According to HISS, tetragonal Ag₃AuCa₄Pb₈ [I4̄2m, #121] (remark: doubtful: it includes the strain energy of another functional's geometry) has an alloy formation enthalpy from the P4/nmm parent compounds CaAgPb₂ and CaAuPb₂ of -1.855 meV atom⁻¹.